r²SCAN predicts that Mn2CoGa3 in P4/mmm has a magnetic polarization (J = μ_0M) from r2SCAN of 0.00 T.